Simulation summary

compound, symmetry, theory, remark, result
Nb2O3F3, C2/c, DFT (r2SCAN), the magnetic order is undecided, largest atomic moment 0.20 μB; magnetisation 0.08 T; size of the spin polarisation at Fermi level 28 %; lead of parallel spins over the best other order 2 meV per magnetic atom
ScPdZnF7, P1, DFT (r2SCAN), -, largest atomic moment 1.36 μB; magnetisation 0.00 T; lead of parallel spins over the best other order -85 meV per magnetic atom
Mn2ThGeSi, I4mm, DFT (r2SCAN), -, largest atomic moment 3.46 μB; magnetisation 0.00 T; size of the spin polarisation at Fermi level 0.00 %; lead of parallel spins over the best other order -110 meV per magnetic atom
Ni5Ba4Si4O20, C2/m, r2SCAN+U, -, largest atomic moment 1.61 μB; magnetisation 0.00 T; lead of parallel spins over the best other order -5.1 meV per magnetic atom